DFT results

Fr3TiTe3 in No. 12 / r2SCAN+rVV10 / largest spin moment within a sphere 0.47 μB